First-principles data

Al₂(CN₂)I₄ (C2/m, #12) by r2SCAN+D4 => conventional cell volume 606.2 Å³, number of atoms in the cell 18, volume per atom 33.68 Å³